Computed values

Compound  Space group  System  Method  Result
Cs2Tl2SnBr6  C2/m  -  r²SCAN+rVV10  mean atomic volume 39.8 Å³ per atom
C14 Laves phase TiFe<sub>2</sub>  P6<sub>3</sub>/mmc  (0001) facet, outermost layer half a plane of Fe, subsurface Ti  DFT (r2SCAN)  workfunction 3.46 eV
hafnium manganese arsenide Hf<sub>6</sub>MnAs<sub>2</sub>  P-62m  -  DFT (r2SCAN)  bulk modulus 131 GPa
ZnTiF6  R-3  -  optB88-vdW  calculated lowest direct bandgap 4.179 eV